According to r2SCAN, Ba3Zn3Ga (space group C2/m) has an energy above hull of 44 meV/atom, a cohesive energy of 2.16 eV/atom, a states at Fermi level of 0.66 per eV per atom, an unenhanced Sommerfeld coefficient of 10.92 mJ/(mol K²) and a density of 5.06 g/cm³.